Computed values

| Crystal | Space group | Method | Result |
|---|---|---|---|
| fluorite-type CuAl<sub>2</sub> | Fm-3m | DFT (PBE) | unit cell volume 193.7 Å³; number of formula units Z 4 |
| AlMo<sub>3</sub> | Immm | EAM (force field) | unit cell volume 129.0 Å³; number of atoms in the cell 8 |
| Pt<sub>3</sub>LaB | Pm-3m | DFT (PBE) | unit cell volume (5 atoms) 86.75 Å³ |
| InGa<sub>4</sub>N<sub>5</sub> | Immm | DFT (PBEsol) | unit cell volume 201.8 Å³; number of formula units Z 2 |
| Nb<sub>8</sub>Sr<sub>2</sub>O<sub>11</sub> | I4/mmm | r2SCAN meta-GGA | unit cell volume (Z = 2) 556.9 Å³ |
| BaHfNi4Al6 | P6/mmm | DFT (PBEsol) | unit cell volume (Z = 1) 190.9 Å³ |
| CoMo<sub>3</sub> | Pm-3n | PET-OMat-S (machine-learned potential) | unit cell volume 115.9 Å³; number of formula units Z 2 |
| CdBiAsO5 | P-1 | r2SCAN meta-GGA | unit cell volume (16 atoms) 233.4 Å³ |
| MoNb<sub>3</sub>Hf<sub>2</sub>C<sub>4</sub> | P3m1 | DFT (PBEsol) | unit cell volume (Z = 1) 133.8 Å³ |
| InAg<sub>2</sub>Mg | Fm-3m | PET-MAD-S 1.6 (machine-learned potential) | unit cell volume 301.0 Å³; number of atoms in the cell 16 |
| Cu<sub>2</sub>La<sub>2</sub>O<sub>5</sub> | Pbam | HSE06 hybrid DFT | unit cell volume 223.6 Å³; number of atoms in the cell 18 |
| CsPd2Cu2As2 | P63/mmc | r2SCAN meta-GGA | unit cell volume 289.2 Å³; number of atoms in the cell 14 |